Compound & Space group & Theory & Result \\
\hline
Cd3 Mg1 O4 & #65 & r2SCAN meta-GGA & bulk over shear modulus 2.45; longitudinal sound speed 5.67 km/s; transverse sound speed 2.92 km/s; mean sound speed 3.27 km/s; Debye temperature 422 K; minimum lattice thermal conductivity 1.2 W/(m K) \\
C1 Pb1 Si4 & #44 & r2SCAN meta-GGA & lowest optical phonon at the zone centre (negative if imaginary) 75.93 cm⁻¹ \\